Simulation summary

Calculations on PuCaNa2O4 in P2/m, no. 10 with DFT (r2SCAN) yield a cell volume V (Z = 1) of 111.9 Å³ and a volume per atom of 13.99 Å³.

With MACE-MPA-0 (machine-learned potential), we obtain for In2NbZr3C2 in P3m1, no. 156 a unit-cell volume (Z = 1) of 142.1 Å³.